Simulation summary

| crystal | space group | functional | result |
|---|---|---|---|
| MgCdSeS | P1 | PBEsol | conventional cell volume (8 atoms) 196.4 Å³ |
| Ti3V2Mn3 | Immm | r²SCAN | conventional cell volume (16 atoms) 211.8 Å³; volume per atom 13.24 Å³ |
| Ti2CSn MAX phase | - | LDA | conventional cell volume (Z = 2) 114.2 Å³; volume per atom 14.27 Å³ |
| MgMnI5 | Cm | r2SCAN+rVV10 | conventional cell volume (14 atoms) 483.0 Å³ |
| LaPt4AuGa2 | R-3m | PET-OMat-S (machine-learned potential) | conventional cell volume (hexagonal axes, 24 atoms) 454.4 Å³; volume per atom 18.93 Å³ |
| CoCuTe4 | P21/c | MACE-MPA-0 (machine-learned potential) | conventional cell volume (12 atoms) 270.4 Å³ |
| HfV | P-6m2 | MS2 | conventional cell volume (2 atoms) 36.47 Å³ |
| PdSi2 | Fm-3m | r²SCAN | conventional cell volume 191.6 Å³; number of formula units Z 4 |